Calculated properties

formula, symmetry, method, result
Al4GaP5, Imm2, r²SCAN, principal EFG component Vzz at the Ga site -0.081 ×10²¹ V/m²; EFG asymmetry (Ga) 0.69; absolute value of the nuclear quadrupole coupling constant of gallium 0.334 MHz; max. NQR freq. (Ga) 0.179 MHz
ScHTe, P-6m2, r²SCAN, calculated band gap 0.8 eV